First-principles data

## CSO3ClF3 (P21/c)
r2SCAN+rVV10 results
energy separation ΔE to the next valence band: 0.00 eV

## LiInAs2O7 (C2)
r²SCAN results
energy separation ΔE to the next valence band: 0.05 eV

## LiCuSnS3 (P21/m)
r²SCAN results
energy separation ΔE to the next valence band: 0.25 eV

## LaYCu2O4 (P-3m1)
r²SCAN results
energy separation ΔE to the next valence band: 0.00 eV